Calculated properties

r2SCAN meta-GGA predicts that Ba3CeRu2O9 [P63/mmc] (remark: has imaginary modes; may be too low, without LO-TO splitting) has a highest phonon frequency of 720 cm-1.